Computed values

[HSE] LiTl2RuCl6 (P-3m1): calculated bandgap energy = 1.89 eV
[r²SCAN] ZnGa2TiO6 (P21/c): calculated bandgap energy = 3.23 eV